Calculated properties

At the PBE level, PbBi in P4/mmm, No. 123 shows a cell volume V (2 atoms) of 64.29 Å³.

At the PBEsol level, WMn₂Ga in Fm-3m, No. 225 shows a volume of the conventional unit cell (16 atoms) of 198.6 Å³.

At the r2SCAN level, SnGe₃S₆Se₂ in P1, No. 1 shows a unit-cell volume of 317.3 Å³ and a number of formula units Z of 1.

According to HISS, BaAg2AlTe4 in I-42m has a conventional cell volume of 509.8 Å³ and a number of formula units Z of 2.

According to r²SCAN+rVV10, CsRhGe in P4/nmm, No. 129 has a unit-cell volume of 161.4 Å³, a number of formula units Z of 2 and a volume per atom of 26.90 Å³.

According to r²SCAN+rVV10, Pb₂GaSbO₆ in P4/mmm, No. 123 has a cell volume V of 124.0 Å³ and a number of atoms in the cell of 10.

At the r2SCAN level, Ta₃WC₄ in P2/m, No. 10 shows a unit cell volume (Z = 1) of 87.64 Å³.

According to PBE+D3(BJ), trigonal Se has a conventional cell volume of 73.30 Å³ and a number of atoms in the cell of 3.

According to PBEsol, Al5In3P2As2Sb4 in Cm has a unit cell volume (32 atoms) of 863.8 Å³.

According to r2SCAN, Cu5Ge in C2/m has a cell volume of 144.4 Å³ and a number of atoms in the cell of 12.

According to r²SCAN+D4, ZrH2As2O6 in P-3m1 has a volume of the conventional unit cell of 148.2 Å³ and a number of atoms in the cell of 11.

According to PBEsol, HgCePd in P-62m, No. 189 has a conventional cell volume of 194.9 Å³ and a number of formula units Z of 3.

At the r2SCAN level, YFeB₄ in Pbam, No. 55 shows a volume of the conventional unit cell of 229.7 Å³ and a number of atoms in the cell of 24.

According to PBE, Cr₂Pt₅Al in P4/mmm, No. 123 has a unit cell volume (8 atoms) of 119.6 Å³.

At the SevenNet-0 (machine-learned potential) level, LaYIn₂O₆ in Pmn2₁, No. 31 shows a unit cell volume of 279.1 Å³ and a number of atoms in the cell of 20.

At the rMS-RPBEl level, MgBi₂O₆ in C2/m, No. 12 shows a cell volume of 260.7 Å³ and a number of formula units Z of 2.